Calculated properties

According to r2SCAN meta-GGA, F on N's site next to a vacancy of Ga in wurtzite GaN (P63mc) has a (+/2+) CTL above the VBM of -0.13 eV, a (0/+) CTL above the VBM of 0.65 eV and a (-/0) CTL above the VBM of 1.05 eV.
At the HSE06 hybrid DFT level, electrons trapped by the film itself in non-crystalline O-Si-N (36.4 at.% Si and 18.2 at.% N, balance O) (averaged over sites) (remark: this method failed its lab check in oxides; a learned potential made the glass; HSE06 spreads holes too much in silica) shows a (-/0) CTL above the VBM of 4.62 eV, a (-/0) CTL below the CBM of 0.84 eV, a (2-/-) CTL above the VBM of 4.15 eV, a (2-/-) CTL below the CBM of 1.30 eV, a (2-/0) CTL above the VBM of 4.39 eV and a (2-/0) CTL below the CBM of 1.07 eV.
According to HSE06 hybrid DFT, interstitial N ($\mathrm{N_{i}}$) in GaLa$_{2}$N$_{3}$ (C2/c, monoclinic) (remark: further charges may be stable) has a (2+/3+) CTL above the VBM of 0.98 eV, a (2+/3+) CTL below the CBM of 1.65 eV, a (-/2+) CTL above the VBM of 1.09 eV, a (-/2+) CTL below the CBM of 1.54 eV, a (3-/-) CTL above the VBM of 2.51 eV and a (3-/-) CTL below the CBM of 0.12 eV.
According to r²SCAN with HSE06 band edges, Co on Ti's site in Ca4TiN4 (P-1) has a (+/2+) CTL above the VBM of 0.41 eV, a (+/2+) CTL below the CBM of 2.08 eV, a (0/+) CTL above the VBM of 1.07 eV, a (0/+) CTL below the CBM of 1.41 eV, a (-/0) CTL above the VBM of 1.70 eV and a (-/0) CTL below the CBM of 0.78 eV.
According to HSE06 hybrid DFT, Ge vacancy in Ge7Si9 (Pm) (site 1a at 0.63 0 0.63) (remark: further charges may be stable) has a (-/0) CTL above the VBM of 0.51 eV, a (-/0) CTL below the CBM of 0.48 eV and a (2-/-) CTL above the VBM of 0.80 eV.
According to r²SCAN+rVV10 with HSE06 band edges, N on the Sb site ($\mathrm{N_{Sb}}$) in wurtzite AlSb (P6$_{3}$mc, hexagonal) has a (-/0) CTL above the VBM of 1.26 eV, a (-/0) CTL below the CBM of 0.38 eV, a (2-/-) CTL above the VBM of 1.58 eV and a (2-/-) CTL below the CBM of 0.06 eV.
According to r²SCAN+rVV10 with HSE06 band edges, Tl on the Pb site ($\mathrm{Tl_{Pb}}$) in B1 PbTe (remark: further charges may be stable) has a (-/0) CTL above the VBM of 0.04 eV and a (-/0) CTL below the CBM of 1.11 eV.
According to HSE06 hybrid DFT, Al on the Ge site ($\mathrm{Al_{Ge}}$) in clinoenstatite-type MgGeO$_{3}$ has a (-/0) CTL above the VBM of 1.29 eV and a (-/0) CTL below the CBM of 3.30 eV.